At the PBEsol level, orthorhombic HfZrGe2O8 in Cmmm shows a unit cell volume of 265.3 Å³ and a number of formula units Z of 2. According to r2SCAN, orthorhombic Sc2FeRuIn2 in Amm2 (remark: doubtful: a missing or small moment may come from starting with too little spin, or none) has a unit cell volume of 212.3 Å³, a number of formula units Z of 2 and a volume per atom of 17.69 Å³.